ordered Hf1.5Zr0.5Ag (#99); DFT (r2SCAN); Hf 5d electron count per atom (filled states): 3.1; hafnium 5d band centre (filled states only, Fermi level at zero): -1.77 eV; Zr 4d electron count per atom (filled states): 3.1; zirconium 4d band centre (filled states only, Fermi level at zero): -1.61 eV; Ag 4d electron count per atom (filled states): 9.7; silver 4d band centre (filled states only, Fermi level at zero): -5.49 eV
PoSZr (#62), +3% [100] uniaxial strain, lateral dimensions fixed; r2SCAN+D3(BJ); total energy per atom referenced to zero strain: 6.694 meV atom⁻¹; σ_uniaxial (tensile > 0): 2.486 GPa
ordered In0.4Ga0.6P0.4As0.6 (#44), (001) in-plane biaxial strain of -1%; DFT (PBEsol); lowest optical phonon frequency at Γ (imaginary shown as negative): 47.16 cm-1
ordered Hf0.5Zr0.5S2 (#10), -3% [010] uniaxial strain, lateral dimensions fixed; r2SCAN+D3(BJ); total energy per atom referenced to zero strain: 9.922 meV atom⁻¹; σ_uniaxial (tensile > 0): -4.794 GPa
B2IrPd3 (#6), Ir-193 Moessbauer spectrometry; DFT (r2SCAN); Ir isomer shift δ (vs. Ir metal): -0.50 mm/s
trigonal MgAl2C2(10-11) deposited on orthorhombic Sr2Si(001); r2SCAN+rVV10 with HSE06 band edges; valence band offset (MgAl2C2 relative to Sr2Si): -0.40 eV; conduction band offset (MgAl2C2 relative to Sr2Si): 1.34 eV
Ag2CaSn (#225); DFT (r2SCAN); calculated E_g (with SOC): 0.00 eV
Mg2Ni3Ir (R-3m); DFT (r2SCAN); logarithmic derivative of the magnetic moment with respect to volume: 12.5; bulk modulus: 155 GPa
Cs2MnSnTe4 (#70), T = 300 K; r2SCAN+rVV10; single-grain lattice thermal conductivity κ_l (a axis, 100 nm grain): 0.72 W/m·K; κ_L ∥ b (within one 100 nm grain): 0.28 W/m·K; intragranular κ_lat along the c axis (grain size 100 nm): 0.22 W/m·K
As3BGaIn3P2 (#5); MACE-MPA-0 (machine-learned potential); polycrystalline longitudinal elastic wave velocity v_l: 4.516 km/s; aggregate shear-wave velocity V_S: 2.362 km/s; Θ_D (elastic): 273.7 K
CdGaNO (#29), point defect C_N; r2SCAN with HSE06 band edges (remark: further charges may be stable); (0/-1) level relative to the valence band maximum: 1.26 eV; (0/-1) level's depth below the conduction band minimum: 0.40 eV
Al5Bi2PSb2 (#160), (0001) in-plane biaxial strain of +1.6%; GAM (remark: without LO-TO splitting); highest phonon wavenumber at q = 0 (without LO–TO splitting): 396 cm-1
orthorhombic LaYO3(100) covered by hexagonal Hf(0001); r2SCAN+rVV10 with HSE06 band edges (remark: this method failed a lab check: a barrier's change between two metals on one substrate); n-type Schottky barrier height: 1.60 eV; p-type Schottky barrier height: 4.76 eV
AuBr5CuIRb2 (#42); DFT (r2SCAN); directional harmonic mean hole mass ⟨1/m_h*⟩⁻¹: 0.277 mₑ
Cu2MnO7Sr2Y (#46); r2SCAN+U (remark: without LO-TO splitting); highest phonon wavenumber at q = 0 (without LO–TO splitting): 650 cm-1
Cd2Zn2STe3 (Pm); DFT (r2SCAN); crystal density: 5.451 g/cm³; ⟨d_NN⟩: 2.587 angstrom; length of lattice vector a: 7.492 angstrom; unit-cell edge length b: 4.345 angstrom; lattice parameter c: 7.622 angstrom; angle β between the conventional lattice vectors a and c: 108.9 °
C14H15BrN2O (P-1); r2SCAN+rVV10; electric field gradient V_zz at O: -14.9 ×10²¹ V/m²; η_Q(O): 0.30; abs(C_Q) for O: 9.25 MHz; highest nuclear quadrupole resonance frequency of oxygen: 2.73 MHz; electric field gradient V_zz at Br: 79.0 ×10²¹ V/m²; η_Q(Br): 0.10
C2H4N2O2 (#14), P = 1.5 GPa; LAK; m_e*: 1.13 mₑ
alpha-PbO2-type stannic oxide (#60); DFT (r2SCAN); single-crystal elastic constant C44: 87.0 GPa; single-crystal elastic constant C55: 108 GPa; single-crystal elastic constant C66: 127 GPa
Rb2NaGdF6 (Fm-3m); DFT (r2SCAN); bulk elastic modulus: 40 GPa
Zn0.5Mg0.5S0.5Se0.5/Zn0.875Cd0.125S0.5Se0.375Te0.125 on a (001) GaAs substrate; HSE06+SOC; conduction band offset (Zn0.875Cd0.125S0.5Se0.375Te0.125 relative to Zn0.5Mg0.5S0.5Se0.5): -0.314 eV; valence band offset (Zn0.5Mg0.5S0.5Se0.5 relative to Zn0.875Cd0.125S0.5Se0.375Te0.125): -0.713 eV; calculated band gap E_g of Zn0.5Mg0.5S0.5Se0.5: 3.241 eV; calculated band gap E_g of Zn0.875Cd0.125S0.5Se0.375Te0.125: 2.215 eV
Ir5Ga6 (Immm); DFT (r2SCAN) (remark: metallic, and in good metals electrons carry most of the heat); Pugh ratio (K/G): 2.65; longitudinal acoustic velocity: 4.67 km/s; shear sound velocity: 2.34 km/s; Debye velocity: 2.62 km/s; T_D: 320 K; κ_ph,min: 0.87 W/m·K
AlAuRh2 (#123); DFT (r2SCAN); width of the photon-energy range with hyperbolic dispersion: 0.00 eV; mean imaginary part of the interband dielectric function from 800 to 2500 nm: 28
Cu2P2Zr (#164); DFT (r2SCAN); bulk elastic modulus: 139 GPa